{"compound": "tetragonal TaRu(101) covered by orthorhombic V2C(010)", "method": "r2SCAN+rVV10", "work of separation (WoS) [J m-2]": 4.64, "minimum atom–atom distance between film and substrate [Å]": 2.15, "ΔΦ (V2C relative to TaRu) [eV]": -1.13}
{"compound": "Ba2GePo2S2", "space_group": "P21/m", "method": "r2SCAN+rVV10", "polonium 6p band centre (filled states only, valence band top at zero) [eV]": -1.67, "3p orbital population per S atom (occupied states)": 5.0, "sulfur 3p band centre (filled states only, valence band top at zero) [eV]": -2.83}
{"compound": "cesium neodymium chromium oxide Cs3NdCr3O12", "space_group": "C2/c", "method": "r2SCAN shifted to the HSE06 gap", "long-wavelength refractive index": 1.88, "optical dielectric constant": 3.53, "index of refraction at 589 nm": 1.94, "birefringence Δn at long wavelengths": 0.043, "birefringence Δn at 589 nm": 0.049, "Abbe no.": 21}
{"compound": "Fr2RbAsI6", "space_group": "Fm-3m", "method": "r2SCAN+rVV10", "iodine 5p band centre (filled states only, valence band top at zero) [eV]": -1.01}
{"compound": "VCrC", "space_group": "P21/c", "method": "DFT-r2SCAN", "maximum integrated spin magnetization within an atomic sphere [Bohr magnetons]": 1.39}
{"compound": "barium hafnium arsenide Ba4HfAs4", "space_group": "P42/nmc", "method": "r2SCAN+rVV10", "remark": "without LO-TO splitting", "top zone-centre optical mode [cm^-1]": 228}
{"compound": "Ge4Si3C", "space_group": "Pm", "system": "(100)-plane biaxial strain: -1.2%", "method": "PET-OMat-S (machine-learned potential)", "min. optical phonon freq. at Γ (imag. as negative) [cm^-1]": 31.74}
{"compound": "Cs2Mo3O9(SeO3)", "space_group": "P63", "system": "at 300 K", "method": "DFT-r2SCAN", "frequency at 50% cumulative lattice thermal conductivity for 100 nm grains [cm^-1]": 69, "frequency at 90% cumulative lattice thermal conductivity for 100 nm grains [cm^-1]": 283}